At the DD-RSH-CAM level, a vacant N site in orthorhombic Ba$_2$Si$_5$N$_8$ in Pmn2$_1$ (2a site at (0, 0.8, 0.84)) shows a (+1/+2) thermodynamic transition level above the valence band edge of 1.06 eV, a (+1/+2) thermodynamic transition level below the conduction band edge of 3.85 eV, a (0/+1) thermodynamic transition level above the valence band edge of 3.55 eV, a donor ionization energy (0/+1) of 1.36 eV, an acceptor ionization energy (-1/0) of 3.93 eV and a (-1/0) thermodynamic transition level below the conduction band edge of 0.98 eV.
According to DFT (r2SCAN), orthorhombic V$_2$MnGa in Immm has a largest sphere-integrated spin magnetic moment of 3.04 Bohr magnetons.
At the DFT (r2SCAN) level, trigonal RaTiTeO$_6$ in P$\bar{3}$1c shows a convex hull distance ΔE$_{hull}$ of 0.0 meV/atom, a cohesive energy per atom of 5.25 eV per atom, a density ρ of 5.84 g/cm^3 and a spin-orbit-corrected formation energy per atom of -2.414 eV per atom.
According to DFT (r2SCAN), orthorhombic LaCoGe$_2$ in Cmcm has a density ρ of 7.34 g/cm^3, a decomposition energy ΔE$_d$ (compound minus competing phases) of -22 meV/atom, a cohesive energy per atom of 4.76 eV per atom and a DOS at the Fermi level of 0.34 per eV per atom.
According to DFT-PBEsol, triclinic Be$_3$ZnCd$_2$S$_4$Se$_2$ in P1 has a polycrystalline longitudinal sound velocity of 5.229 km s⁻¹, a transverse acoustic velocity v$_T$ in polycrystalline form of 2.783 km s⁻¹ and a Debye temperature derived from elastic moduli of 348.3 K.
According to GAM, tetragonal Ta$_3$In in P4/mmm has a lowest zone-center optical phonon frequency (negative if imaginary) of 128.2 cm⁻¹.
At the DFT (r2SCAN) level, monoclinic Hf$_5$Ta$_3$N$_{12}$ in Pm shows a density ρ of 11.73 g/cm^3, a cohesive energy per atom of 7.15 eV per atom and a DOS at the Fermi level of 0.13 per eV per atom.
According to DFT (r2SCAN), LaCo2Sn2 in P4/nmm has a mean Bader basin volume V$_{Bader}$ of La of 23.0 Å^3, a mean Bader basin volume V$_{Bader}$ of Co of 16.9 Å^3 and a mean Bader basin volume V$_{Bader}$ of Sn of 24.7 Å^3.
According to r2SCAN with HSE06 band edges, crystalline Ti3HfN4 on amorphous Al2O3 with 7 O/nm² between them (remark: a learned potential made the glass; doubtful) has a Schottky barrier to the valence band of 2.495 eV.
According to hybrid DFT (HSE06), hexagonal K$_6$MnS$_4$(11$\bar{2}$0) in P6$_3$mc (K termination above KS, from the bulk band edges) has a surface IP of 3.0 eV.
According to DFT (LDA), Pt5Pd in Cmmm has an electronic DOS in a window of about ±0.2 eV centered on the Fermi energy of 1.737 states/eV per atom.
According to hybrid DFT (HSE06), cubic ScCo$_2$Al in Fm$\bar{3}$m (in the ScCo$_2$Sn lattice) (remark: doubtful) has a lowest zone-center optical phonon frequency (negative if imaginary) of 130.2 cm⁻¹.
According to r2SCAN+rVV10, non-crystalline As$_{0.34}$Sb$_{0.08}$Te$_{0.58}$ (remark: a learned potential made the glass; its conductivities tend to be high) has a 300 K min. thermal conductivity (Cahill-Pohl) of 0.25 W m-1 K-1, a glass-limit thermal conductivity from Cahill's formula for T ≫ Θ$_D$ of 0.26 W m-1 K-1, a longitudinal sound velocity v$_l$ of 2.27 km s⁻¹ and a v$_T$ of 1.21 km s⁻¹.
According to DFT (r2SCAN), monoclinic CaAuSi$_2$ in P2$_1$/m has a stiffness matrix element C$_{46}$ of -1.9 GPa.
According to hybrid DFT (HSE06), a substitutionally disordered alloy of Cd$_{0.375}$Zn$_{0.625}$GeP$_2$ in I$\bar{4}$2d has a calculated E$_g$ of 1.9 eV.
At the r2SCAN with HSE06 band edges level, Mg on Ga's site in CdGaAsS in R3m (in the growth that favours it most) shows a defect formation energy of the 0 charge state for E$_F$ at the valence band edge of 1.83 eV and a defect formation energy of the -1 charge state for E$_F$ at the valence band edge of 1.87 eV.
At the r2SCAN+U level, kotoite-type manganese orthoborate (calculated at 300 K) shows a median mean free path of heat carriers of 21 nm, a median v$_g$ of heat-carrying phonons of 3.3 km s⁻¹ and a median phonon lifetime (heat-carrying modes) of 5.4 ps.
At the DFT (r2SCAN) level, tetragonal Zr$_5$Ni$_2$Pt in I4/mcm shows a volume-normalised absorption cross-section of a small spherical particle in water over 400–700 nm of 15 μm²/μm³ and a volume-normalised absorption cross-section of a small spherical particle in water over 700–1350 nm of 4.1 μm²/μm³.
According to DFT (r2SCAN), cubic PdInGe in F$\bar{4}$3m has a bulk elastic modulus of 99 GPa.
According to DFT (r2SCAN), LaWN3 in Ama2 has a calculated a$_V$ (lowest direct gap) of 1.32 eV and a B of 80.3 GPa.
At the r2SCAN+rVV10 level, a film of cubic LiBr (110) on tetragonal SnO$_2$ (110) shows a work of separation of 0.888 J/m2, a shortest interatomic distance across the interface of 1.83 Å and a potential step due to the interface dipole of -0.985 eV.
According to r2SCAN+rVV10, monoclinic Ba$_4$PSe$_2$Cl in P2/m has a per-atom electron population of the occupied Cl(3p) states of 5.8 and an occupied Cl 3p band center relative to the valence band maximum of -5.33 eV.
At the hybrid DFT (HSE06) level, a Zn substitutional on Cu paired with a H interstitial in cubic cuprous oxide in Pn$\bar{3}$m (remark: the host may rearrange around H_i(-1)) shows a pairing energy (Fermi energy at the conduction band edge, positive if bound) of 0.61 eV.
At the DFT-PBEsol level, monoclinic Sc$_4$TiVCo$_6$ in C2/m shows an electronic DOS in a window of about ±0.4 eV centered on the Fermi energy of 0.871 states/eV per atom, a spin polarization P close to the Fermi level of 7.49 %, a G$_{VRH}$ of 43.35 GPa, a modulus of elasticity (Hill average) of 117.8 GPa, a maximum local spin moment of 0.547 Bohr magnetons and a Poisson's ratio (Voigt–Reuss–Hill average) of 0.359.